DFT-r2SCAN run on rhombohedral Li2Lu2Pd2SiSn in R3m, in the Li2Lu2Pd2SiGe lattice finished: elastic constant C13 = 68.27 GPa, elastic constant C33 = 250.6 GPa, elastic constant C44 = 50.14 GPa, Poisson's ratio (Hill average) = 0.295, longitudinal speed of sound in a polycrystal = 4.728 km/s, transverse speed of sound in a polycrystal = 2.548 km/s
DFT-PBEsol run on tetragonal AgAuZn2 in P4/mmm finished: elastic constant C13 = 122.3 GPa, elastic constant C33 = 132.6 GPa, elastic constant C44 = 62.59 GPa, Poisson's ratio (Hill average) = 0.407
DFT-PBEsol run on trigonal C4Si3Ti in P3m1 finished: elastic constant C13 = 87.18 GPa, elastic constant C33 = 453.7 GPa, elastic constant C44 = 44.66 GPa, Poisson's ratio (Hill average) = 0.297
DFT-HSE06 run on tetragonal GeInIr2 in P4/mmm finished: elastic constant C13 = 140.7 GPa, elastic constant C33 = 349.3 GPa, elastic constant C44 = 19.45 GPa, Poisson's ratio (Hill average) = 0.394, longitudinal speed of sound in a polycrystal = 4.277 km/s, transverse speed of sound in a polycrystal = 1.790 km/s